First-principles data

Q: What does PET-OMat-S (machine-learned potential) give for NbV$_{3}$O$_{8}$ (space group Immm)?
A: The unit cell volume is 262.7 Å³, the number of atoms in the cell is 24 and the volume per atom is 10.95 Å³.

Q: What does MACE-MPA-0 (machine-learned potential) give for CaPtSi$_{2}$ (space group P6$_{3}$/mmc)?
A: The unit cell volume is 148.8 Å³, the number of formula units Z is 2 and the volume per atom is 18.61 Å³.

Task: estimate the MACE-MPA-0 (machine-learned potential) result for SrLa4Te5 (space group I4/mmm).
Answer: unit cell volume (Z = 2) 691.7 Å³

Task: estimate the r2SCAN meta-GGA result for SrMgMnN$_{2}$ (space group P-3m1).
Answer: unit cell volume (10 atoms) 141.0 Å³ and volume per atom 14.10 Å³

Q: What does r2SCAN meta-GGA give for YInW$_{2}$N$_{6}$ (space group I-4m2)?
A: The unit cell volume (20 atoms) is 283.6 Å³.

Q: What does DFT (PBEsol) give for Hf2GeSiO8 (space group P3m1)?
A: The unit cell volume is 281.2 Å³ and the number of formula units Z is 1.

Q: What does r2SCAN meta-GGA give for NiPdZnIn (space group F-43m)?
A: The unit cell volume (16 atoms) is 234.7 Å³.

Task: estimate the DFT (PBEsol) result for B$_{5}$P$_{2}$AsSb$_{2}$ (space group Imm2).
Answer: unit cell volume 285.2 Å³ and number of formula units Z 2

Task: estimate the SevenNet-0 (machine-learned potential) result for NiPd$_{2}$Sb$_{4}$ (space group Cm).
Answer: unit cell volume 297.5 Å³, number of formula units Z 2 and volume per atom 21.25 Å³

Q: What does r2SCAN meta-GGA give for LaTi$_{2}$Ir$_{2}$ (space group I4/mmm)?
A: The unit cell volume (Z = 2) is 200.4 Å³.

Task: estimate the HSEsol result for In$_{5}$As$_{2}$PSe$_{3}$ (space group Pmm2).
Answer: unit cell volume 309.6 Å³, number of atoms in the cell 11 and volume per atom 28.15 Å³

Task: estimate the r2SCAN meta-GGA result for Y$_{2}$Ni$_{2}$Pb (space group Cmmm).
Answer: unit cell volume 207.9 Å³ and number of atoms in the cell 10

Task: estimate the r2SCAN meta-GGA result for CsPbGaF6 (space group P312).
Answer: unit cell volume 189.9 Å³ and number of formula units Z 1

Q: What does r²SCAN+D4 give for NbNi3 (space group Pmmn)?
A: The unit cell volume is 95.60 Å³ and the number of formula units Z is 2.

Q: What does r2SCAN meta-GGA give for TiPtAu$_{7}$ (space group Imm2)?
A: The unit cell volume (Z = 2) is 309.4 Å³.

Task: estimate the r2SCAN meta-GGA result for Ba$_{2}$Ca$_{2}$Mn$_{3}$O$_{9}$ (space group Imm2).
Answer: unit cell volume 419.2 Å³ and number of atoms in the cell 32